First-principles data

Compound & Symmetry & System & Theory & Remark & Result \\
\hline
PbGaAlS$_4$ & P4/nbm, No. 125 & - & MACE-MPA-0 (machine-learned potential) & - & wavenumber of the lowest-lying optical phonon at the Brillouin zone centre (negative if imaginary) 20.48 cm^-1 \\
RuTi$_4$Al$_5$ & P4/mmm, No. 123 & - & hybrid DFT (HSE06) & - & wavenumber of the lowest-lying optical phonon at the Brillouin zone centre (negative if imaginary) 82.31 cm^-1 \\
diyttrium carbide electride & R$\bar{3}$m, No. 166 & +1.5% shear strain between [11-20] and [1-100] & HISS & - & wavenumber of the lowest-lying optical phonon at the Brillouin zone centre (negative if imaginary) 130.1 cm^-1 \\
Cd$_3$Mg$_2$S$_3$Te$_2$ & I$\bar{4}$m2, No. 119 & - & PET-OMAD-S (machine-learned potential) & - & wavenumber of the lowest-lying optical phonon at the Brillouin zone centre (negative if imaginary) 32.10 cm^-1 \\
Y$_3$TaO$_7$ & Cmcm, No. 63 & - & DFT (PBEsol) & - & wavenumber of the lowest-lying optical phonon at the Brillouin zone centre (negative if imaginary) -71.48 cm^-1; orientationally averaged electronic relative permittivity ε$_r$,∞ 4.657; n$_∞$ (orientational average) 2.158 \\
Zn$_2$GaAl & C2/m, No. 12 & - & DFT (r2SCAN) & - & wavenumber of the lowest-lying optical phonon at the Brillouin zone centre (negative if imaginary) 69.85 cm^-1 \\
Sr2ScRuO6 & Fm-3m & - & HSEsol & not the ground state & wavenumber of the lowest-lying optical phonon at the Brillouin zone centre (negative if imaginary) -130.1 cm^-1 \\
Mg2Y3Hf & P4/mmm & - & DFT (r2SCAN) & - & wavenumber of the lowest-lying optical phonon at the Brillouin zone centre (negative if imaginary) 66.36 cm^-1 \\
Mg$_2$YSi$_2$ & P4/mmm, No. 123 & -1.6% biaxial strain in the (001) plane & DFT (r2SCAN) & - & wavenumber of the lowest-lying optical phonon at the Brillouin zone centre (negative if imaginary) 157.0 cm^-1 \\
MnCu$_4$In & F$\bar{4}$3m, No. 216 & - & PET-OMat-S (machine-learned potential) & - & wavenumber of the lowest-lying optical phonon at the Brillouin zone centre (negative if imaginary) 64.66 cm^-1 \\
BaSrPt$_2$O$_6$ & Amm2, No. 38 & on the lattice of BaCaPt2O6 & DFT (PBEsol) & - & wavenumber of the lowest-lying optical phonon at the Brillouin zone centre (negative if imaginary) 89.96 cm^-1 \\
MnFePt$_2$ & I$\bar{4}$m2, No. 119 & - & hybrid DFT (HSE06) & - & wavenumber of the lowest-lying optical phonon at the Brillouin zone centre (negative if imaginary) 109.2 cm^-1 \\
NbMoN & P4/nmm, No. 129 & +2% biaxial strain in the (001) plane, other dimensions held & DFT (r2SCAN) & - & wavenumber of the lowest-lying optical phonon at the Brillouin zone centre (negative if imaginary) 133.0 cm^-1 \\
Mg$_2$Ga$_2$O$_5$ & R3m, No. 160 & - & DFT (PBEsol) & - & wavenumber of the lowest-lying optical phonon at the Brillouin zone centre (negative if imaginary) 66.44 cm^-1; orientationally averaged electronic relative permittivity ε$_r$,∞ 3.800; n$_∞$ (orientational average) 1.949; Δn (n$_e$ − n$_o$) -0.077 \\
LiHfPtTl & F$\bar{4}$3m, No. 216 & - & hybrid DFT (HSE06) & - & wavenumber of the lowest-lying optical phonon at the Brillouin zone centre (negative if imaginary) 124.6 cm^-1 \\
Mg2Zn2S3Te & P3m1 & - & DFT (PBEsol) & - & wavenumber of the lowest-lying optical phonon at the Brillouin zone centre (negative if imaginary) 35.19 cm^-1 \\